{"compound": "Nb2WTaC4", "space_group": "Cm", "method": "BLYP", "average DOS within approximately ±0.2 eV of the Fermi level [states/eV per atom]": 0.691}
{"compound": "dimolybdenum nitride (Mo₂N)", "space_group": "P4₂/mnm", "system": "fixed V₂N cell", "method": "WC", "average DOS within approximately ±0.2 eV of the Fermi level [states/eV per atom]": 0.591}
{"compound": "TiIrZn2", "space_group": "F-43m", "method": "DFT (LDA)", "average DOS within approximately ±0.2 eV of the Fermi level [states/eV per atom]": 0.764, "Fermi velocity averaged over the Fermi surface [10⁵ m/s]": 3.203}
{"compound": "calcium pernitride (CaN₂)", "space_group": "I4/mmm", "method": "GAM", "average DOS within approximately ±0.2 eV of the Fermi level [states/eV per atom]": 0.469, "Fermi velocity averaged over the Fermi surface [10⁵ m/s]": 5.171, "Drude plasma energy ħω_p averaged over directions [eV]": 5.180, "basal-plane Drude plasma energy ħω_p [eV]": 4.296, "intraband plasma frequency ω_p (E ∥ c) [eV]": 6.601, "⟨ρλ⟩ (orientational average) [10⁻¹⁶ Ω m²]": 10.59}
{"compound": "Hf3SSe2Te3", "space_group": "P3m1", "system": "-1.5% biaxial strain in the (0001) plane", "method": "DFT-r2SCAN", "average DOS within approximately ±0.2 eV of the Fermi level [states/eV per atom]": 0.160}
{"compound": "Ta₃W", "space_group": "Immm", "method": "MN15-L", "average DOS within approximately ±0.2 eV of the Fermi level [states/eV per atom]": 0.886, "Fermi velocity averaged over the Fermi surface [10⁵ m/s]": 5.191}
{"compound": "Co2NiPd", "space_group": "P21/m", "system": "on the lattice of Co2NiCu", "method": "BEEF-vdW", "average DOS within approximately ±0.2 eV of the Fermi level [states/eV per atom]": 1.014, "spin polarization P close to the Fermi level [%]": -73.77, "maximum atom-resolved spin moment [μB]": 1.678}
{"compound": "MgZr₄N₅", "space_group": "Immm", "system": "+3% equibiaxial strain in (001)", "method": "vdW-DF-C09", "average DOS within approximately ±0.2 eV of the Fermi level [states/eV per atom]": 0.260}
{"compound": "MgMnP", "space_group": "P4/nmm", "method": "HSEsol", "average DOS within approximately ±0.2 eV of the Fermi level [states/eV per atom]": 0.220, "spin polarization P close to the Fermi level [%]": -35.86, "maximum atom-resolved spin moment [μB]": 3.692}
{"compound": "HfSb2", "space_group": "Pnnm", "system": "(010) surface, 18.7 Å film", "method": "rev-vdW-DF2", "average DOS within approximately ±0.2 eV of the Fermi level [states/eV per atom]": 0.511}
{"compound": "MnCo5Zn2", "space_group": "I4/mmm", "system": "(100) surface, 10.0 Å film", "method": "DFT-r2SCAN", "average DOS within approximately ±0.2 eV of the Fermi level [states/eV per atom]": 0.631, "spin polarization P close to the Fermi level [%]": -44.99, "maximum atom-resolved spin moment [μB]": 3.831}
{"compound": "TiNbRuAl5", "space_group": "P4/mmm", "method": "vdW-DF-C09", "average DOS within approximately ±0.2 eV of the Fermi level [states/eV per atom]": 0.685}